Compound	Symmetry	Case	Theory	Remark	Magnetic moment per atom [μ_B/atom]
U3P2S	P-3m1	-	r²SCAN	-	1.35
CePtGa4	Cmcm	-	r²SCAN	the magnetic order is undecided	0.00
Gd3GaO	P-4m2	fixed Gd3AlO cell	GGA-PBEsol	-	0.00
Y3N2	R-3m	-	r²SCAN	the magnetic order is undecided	0.03
Ba2LaSbO6	C2/m	-	r²SCAN	-	0.00
MnPbO3	R-3	-	HSE	doubtful: it relaxed to a cell whose proportions differ from the given one's by over 8%	0.00
Ti12CuAl3	P4/mmm	-	r²SCAN	-	0.00
WRe2S5Te	P3m1	-	LDA	doubtful	0.00
CsCu2Se2	I4/mmm	-	r²SCAN	-	0.00
NiAg2CuO4	P2/m	+0.5% (001) biaxial strain	GGA-PBEsol	-	0.09
InGaGe2Te	I-4m2	-	r²SCAN+rVV10	-	0.00
CrHfN	P4/nmm	-	r²SCAN	-	0.00